Computed values

Compound, Symmetry, Theory, Energy of the ZrBeSi-type phase relative to this phase [meV atom⁻¹]
ZrRhAs, F4̄3m, r2SCAN meta-GGA, 221